DFT results

According to r²SCAN+U, MgNiF4 [Cmmm] has a largest atomic moment of 1.76 μB, a magnetisation of 0.00 T and a lead of parallel spins over the best other order of -1 meV per magnetic atom.
At the HSE06 level, CeLuO$_6$Pa [Cmcm] shows a theoretical least direct gap of 3.54 eV and a density of 9.35 g/cm³.
According to r²SCAN+rVV10, BaLi$_2$S$_4$Sn [I$\bar{4}$2m] has a net magnetic moment of 0.00 μB/atom.
According to r²SCAN+rVV10 with independent particles and HSE06's gap, at 589 nm, Na$_4$P$_2$Se$_6$ [Cmce] has a birefringence at 589 nm, if that lies below the direct gap of 0.167 and a refractive index at 589 nm, if that lies below the direct gap of 2.43.